Q: What does r2SCAN give for Al as a dilute alloying solute in Re3As7 (space group Im-3m) (remark: it replaces As)?
A: The heat of solution at saturation is -0.61 eV and the change of volume is -3.7 Å³ per solute atom.

Q: What does r2SCAN give for Pd9Zn2In (space group P4/mmm)?
A: The bulk modulus is 167 GPa.

Q: What does HSE06 give for the (100) surface of RbUO3Cl (space group P21/m) (ending in Rb over O, from the bulk band edges)?
A: The surface ionization energy is 6.65 eV.

Task: estimate the r2SCAN result for pyrochlore Y2Pt2O7 (at 600 K).
Answer: frequency below which heat is carried (50%) 54 cm-1 and frequency below which heat is carried (90%) 138 cm-1

Q: What does r2SCAN+rVV10 give for SrAl2Se2S2 (space group Cccm)?
A: The volume is 24.9 Å³/atom.

Q: What does rev-vdW-DF2 give for Hf2STe3 (space group C2/m) (+3% biaxial strain in the (100) plane)?
A: The density of states within about 0.4 eV of the Fermi level is 0.233 states/eV per atom, the energy relative to the unstrained cell is 13.41 meV/atom and the mean in-plane stress, positive in tension is 2.413 GPa.

Task: estimate the r2SCAN+rVV10 result for SrSn2Sb (space group P4/mmm).
Answer: colour CIELAB (L*) 91, colour CIELAB (a*) 0.00, colour CIELAB (b*) 2 and colour CIELAB (C*) 2

Q: What does r2SCAN give for Zr3AlN (space group Cmcm)?
A: The bulk modulus is 146 GPa.

Task: estimate the isotropic Eliashberg theory in r2SCAN result for LiScTiB6 (space group P6mm).
Answer: superconducting temperature by isotropic Eliashberg theory in r2SCAN 4.0 K

Task: estimate the r2SCAN result for PbCdGeO5 (space group C2/c).
Answer: electron density of states mass 0.24 m_e, effective density of conduction states at 300 K 2.9e+18 per cm³, distance to the next conduction band 3.12 eV, hole mass 4.7 m_e, hole density of states mass 9.0 m_e and effective density of valence states at 300 K 6.8e+20 per cm³

Task: estimate the r2SCAN+rVV10 result for Tl2MnGeSe4 (space group I-42m).
Answer: volume 26.2 Å³/atom

Task: estimate the r2SCAN result for Ho3Au3Sb4 (space group I-43d).
Answer: bulk modulus 89 GPa

Task: estimate the r2SCAN result for Ru3Rh (space group Pmmn).
Answer: width of hyperbolic range 0.00 eV and mean interband ε2 from 800 to 2500 nm 60

Q: What does r2SCAN give for Sc2Rh4ZnIn (space group R-3m)?
A: The width of hyperbolic range is 0.00 eV and the mean interband ε2 from 800 to 2500 nm is 35.

Task: estimate the r2SCAN result for Ca3ScAl8 (space group R3m).
Answer: plasma frequency 4.78 eV, rms Fermi velocity 6.51 ×10⁵ m/s, resistivity times mean free path 14.4 ×10⁻¹⁶ Ω m², lowest plasma frequency 4.52 eV, highest plasma frequency 4.91 eV and resistivity times mean free path along best axis 13.6 ×10⁻¹⁶ Ω m²

Q: What does r2SCAN+SOC give for holes in MgP2 (space group Cmce) (remark: The undoped crystal's own electrons and holes change the coefficient by 10 μV/K or more up to 10¹⁸ per cm³ at 900 K, and the second set's often at heavier doping and lower temperature too. Those values hang on the gap, and on giving electrons and holes the same relaxation time. r2SCAN usually makes a gap too narrow. HSE06 gives these bands a gap of 1.30 eV)?
A: The highest power factor over relaxation time (300 K) is 5.3 ×10¹⁰ W/(m K² s).

Task: estimate the r2SCAN+SOC result for positive charge carriers (holes) in ScHCl (space group R-3m) (remark: The undoped crystal's own electrons and holes change the coefficient by 10 μV/K or more up to 10²⁰ per cm³ at 300 K, up to 10²¹ at 600 K and up to 10²¹ at 900 K, and the second set's often at heavier doping and lower temperature too. Those values, of which some even have their sign reversed, hang on the overlap, and on giving electrons and holes the same relaxation time. r2SCAN can close a real gap. HSE06 gives these bands no gap).
Answer: Seebeck coefficient at 600 K (doping 1e+18 per cm³) -39 μV/K, Seebeck coefficient at 600 K (doping 1e+19 per cm³) -39 μV/K, Seebeck coefficient at 600 K (doping 1e+20 per cm³) -36 μV/K and Seebeck coefficient at 600 K (doping 1e+21 per cm³) 6 μV/K

Task: estimate the r2SCAN result for Li2NiSn (space group F-43m).
Answer: density 5.53 g/cm³, energy above competing phases 17 meV/atom, cohesive energy 3.09 eV/atom and states at Fermi level 0.42 per eV per atom

Q: What does PBEsol give for Zr3Ge2SiN8 (space group R3m)?
A: The formation energy is -0.85 eV/atom.

Task: estimate the r2SCAN result for MnPt2Ni3 (space group Pmmm) (at 4 GPa).
Answer: density of states within about 0.2 eV of the Fermi level 0.769 states/eV per atom, spin polarisation near the Fermi level -49.62 % and largest spin moment on one atom 3.762 μB

Task: estimate the PBEsol result for TaV2N (space group C2/m).
Answer: volume 12.1 Å³/atom

Q: What does r2SCAN give for TlCuCl2F (space group I4/mcm)?
A: The electron density of states mass is 8.5 m_e, the effective density of conduction states at 300 K is 6.2e+20 per cm³, the distance to the next conduction band of its spin is 0.00 eV, the hole mass is 0.58 m_e, the hole density of states mass is 0.56 m_e and the effective density of valence states at 300 K is 1.1e+19 per cm³.

Task: estimate the r2SCAN+rVV10 result for C12H14Br2N2Zn (space group C2/c).
Answer: electron density of states mass 3.9 m_e, effective density of conduction states at 300 K 1.9e+20 per cm³, distance to the next conduction band 0.00 eV, hole mass 4.4 m_e, hole density of states mass 6.8 m_e and effective density of valence states at 300 K 4.5e+20 per cm³

Task: estimate the r2SCAN+U result for MnSc2VO6 (space group P1).
Answer: elastic constant (C24) -10.0 GPa, elastic constant (C25) -3.2 GPa, elastic constant (C26) 1.2 GPa, elastic constant (C34) 0.1 GPa, elastic constant (C35) -6.9 GPa and elastic constant (C36) 3.2 GPa